Simulation summary

r²SCAN run on K2Zn5As4 in Cmcm, #63, (111) surface finished: specific surface energy = 0.47 J m-2
HSE run on Au3Ag2In in P-6m2, #187, shear strain of +0.75% between the [11-20] and [0001] directions finished: DOS within ~0.2 eV of E_F = 0.225 states/eV per atom, E(ε) − E(0) = 0.046 meV/atom, τ_shear = 0.129 GPa
r²SCAN run on La2Mg4NiIr in Amm2, #38 (remark: metallic, and in good metals electrons carry most of the heat) finished: B/G = 2.42, longitudinal elastic wave velocity (v_l) = 3.99 km/s, transverse wave speed c_T = 2.06 km/s, mean sound speed = 2.30 km/s, Debye temperature (Θ_D) = 243 K, minimum lattice thermal conductivity = 0.56 W/mK
r²SCAN run on NaVO3 (sodium trioxovanadate(V)) in R3c, #161, (01-15) surface finished: specific surface energy = 0.59 J m-2
r²SCAN+U and HSE06 run on GaGeMoO6 in P42nm, #102 finished: electronic dielectric constant = 5.14, ε_ionic = 19.5, refractive index = 2.27, birefringence δ = 0.164, normal-incidence reflectance below the band gap = 0.151, electronic dipole polarizability = 12.6 Å³ per formula unit
r²SCAN run on cubic titanium trialuminide, dilute Ge dopant (remark: it replaces Al; with a chemical potential of -0.22 eV for the replaced atom) finished: solution energy E_sol (elemental solute reference) = 0.49 eV
r²SCAN+rVV10 run on La2YZnTe5 in Cmc21, #36 finished: density of states at the Fermi level with spin-orbit coupling = 0.24 per eV per atom
HSE run on SrNiZn2 in R3m, #160 finished: lowest Γ-point phonon frequency excluding acoustic modes (imaginary reported as negative) = 64.41 cm^-1
r²SCAN run on Sr2MgPt in Cmcm, #63 finished: Im ε_inter at ħω = 0.5 eV = 49, Im ε_inter at ħω = 0.75 eV = 37, Im ε_inter at ħω = 1 eV = 27, Im ε_inter at ħω = 1.25 eV = 22, Im ε_inter at ħω = 1.5 eV = 17, Im ε_inter at ħω = 2 eV = 8.8
r²SCAN run on LaYCu2O2S2 in P4mm finished: E_f = -2.25 eV atom⁻¹
r²SCAN run on Li2SO4 (lithium sulphate) in Cmcm, #63 finished: DOS effective mass m_d* of the conduction band = 0.65 m₀, effective DOS N_c (T = 300 K) = 1.3e+19 per cm³, splitting between the lowest and second-lowest conduction bands = 1.58 eV, hole mass = 2.5 m₀, m_dh* = 2.5 m₀, effective valence band density of states (300 K) = 9.8e+19 per cm³
Boltzmann equation in r²SCAN run on Fe3Se4S2 in Pm, #6 finished: κ_L anisotropy (max/min) at 300 K from the r²SCAN phonon BTE = 1.84, lattice contribution to the thermal conductivity along the least conducting axis at 300 K, calculated by solving the BTE with the r²SCAN functional = 13.45 W/mK, mean phonon Γ/ω (r2SCAN, 300 K) = 0.3 %, lattice thermal conductivity (κ_xx + κ_yy + κ_zz)/3 at 300 K (r2SCAN, BTE) = 17.74 W/mK
r²SCAN run on LaPt4Zn in Cmmm, #65 finished: shear elastic modulus = 56.7 GPa, Young's modulus E = 153 GPa, lateral contraction ratio ν = 0.35, mass per unit volume = 14.9 g/cm³, B = 168 GPa, universal anisotropy factor A_U = 1.1
r²SCAN+U run on SrNiF4 in I4/mcm finished: site-resolved magnetic moment (Ni) = 1.73 Bohr magnetons, site-resolved magnetic moment (F) = 0.03 Bohr magnetons
r²SCAN shifted to the HSE06 gap run on CuTa2O6 (copper(II) tantalate) in C2/m, #12 finished: index of refraction along b at a wavelength of 589 nm = 1.99, n(589 nm) at 11° from c = 2.05, index of refraction at 35° to the a-axis for a wavelength of 589 nm = 2.15
r²SCAN run on Sr2Pt3Sn in R-3m, #166 finished: calculated electronic band gap = 0.00 eV
r²SCAN+D3 run on amorphous Ge21Si5Te74 (remark: a learned potential made the glass) finished: form. energy = 0.057 eV atom⁻¹
r²SCAN run on Sr2NiSn6 in Amm2, #38 finished: unscreened Drude ħω_p = 4.32 eV, lowest principal unscreened plasma frequency = 1.57 eV, energy of the lowest plasmon mode = 12.62 eV, negative of the ratio of the real to the imaginary part of the permittivity at 633 nm = 0.08, α_s (opaque sample) = 40 %, T_lum (film thickness 10 nm) = 28 %
r²SCAN run on Ti3TaFe2 in P4/mmm finished: electric field gradient V_zz at Ta = 3.77 ×10²¹ V/m², asymmetry parameter of the electric field gradient at Ta = 0.00, Ta quadrupolar coupling magnitude = 289 MHz, Ta NQR frequency ν_NQR (highest line) = 62.0 MHz, electric field gradient V_zz at Fe = 0.09 ×10²¹ V/m², asymmetry parameter of the electric field gradient at Fe = 0.00
r²SCAN run on CaNb2O6 in C2/m, at 600 K finished: third-order force as a percentage of the second-order force for classical thermal displacements = 20, percent 4-phonon contribution to τ⁻¹ of heat-carrying phonons = 11, percentage of κ_lat carried by phonon coherences = 16
r²SCAN run on CaPd5Au7 in Imm2 finished: real part of the dielectric function at 633 nm = -5.0, imaginary relative permittivity (2nk) at 633 nm = 15
HSE run on ScNaTe2 in P-421m, #113 finished: lowest Γ-point phonon frequency excluding acoustic modes (imaginary reported as negative) = -58.31 cm^-1
r²SCAN+rVV10 run on Na2UTi2Te6 in C2/m, #12 finished: modulus of the U atomic spin moment with SO coupling = 2.11 Bohr magnetons, modulus of the Ti atomic spin moment with SO coupling = 0.94 Bohr magnetons, total spin mag. moment incl. SO coupling = 3.93 μB per formula unit
r²SCAN run on Cs4Ca2Te3S in Cm, #8, shear strain of +1.5% between the [001] and [010] directions (remark: without LO-TO splitting) finished: highest optical phonon frequency at Γ = 278 cm^-1